Simulation summary

GGA-PBE gives δ-YH2 (Fm-3m) a unit cell volume of 141.1 Å³ and a number of formula units Z of 4. GGA-PBEsol gives TiNb6Ge (Amm2) a unit cell volume (Z = 2) of 272.3 Å³. LDA gives LaYV2O8 (I-4m2) a unit cell volume (24 atoms) of 328.5 Å³ and a volume per atom of 13.69 Å³. PET-OMAD-S (machine-learned potential) gives hexagonal TiWN2 (P-6m2, #187) a unit cell volume (4 atoms) of 44.87 Å³ and a volume per atom of 11.22 Å³. GGA-PBEsol gives monoclinic Ge6Se5Te (C2/m, #12) a volume of the conventional unit cell (24 atoms) of 532.7 Å³ and a volume per atom of 22.20 Å³. GGA-PBE predicts that rhombohedral Li8PbO6 (R-3, #148) has a unit cell volume (hexagonal axes) of 442.4 Å³ and a number of formula units Z of 3. r²SCAN predicts that trigonal SrCaNCl (P-3m1, #164) has a unit cell volume (8 atoms) of 167.6 Å³ and a volume per atom of 20.95 Å³. r2SCAN+rVV10 gives TlGa2(BO3)3 (P-3c1) a conventional cell volume (30 atoms) of 282.9 Å³.